Cs3Bi(AsO4)2 in P-3m1 by r²SCAN => r²SCAN energy gap without spin-orbit interaction 3.21 eV
Sr2ZnO2Br2 in I4/mmm by r²SCAN => r²SCAN energy gap without spin-orbit interaction 2.26 eV
SrMgSbI in R-3m by r²SCAN => r²SCAN energy gap without spin-orbit interaction 1.84 eV